Computed values

According to r2SCAN meta-GGA, SrCoOS (space group No. 186) has a highest magnetic moment on any atom of 2.19 μ_B, a saturation magnetic polarisation Js of 0.00 T and an E(lowest non-FM order) − E(FM) of -18 meV per magnetic atom.

At the r2SCAN meta-GGA level, HfTi2Sb (space group No. 131) (remark: the magnetic order is undecided) shows a highest magnetic moment on any atom of 0.72 μ_B, a saturation magnetic polarisation Js of 0.35 T, an abs((N_↑ − N_↓)/(N_↑ + N_↓)) at EF of 1 % and an E(lowest non-FM order) − E(FM) of 0.0 meV per magnetic atom.